Simulation summary

PET-MAD-S 1.6 (machine-learned potential) gives As2In3P in P3m1, no. 156 a unit cell volume of 165.0 Å³ and a number of atoms in the cell of 6.
r²SCAN+rVV10 predicts that MnSb2Se5 in P-1 has a conventional cell volume of 1635 Å³ and a number of atoms in the cell of 64.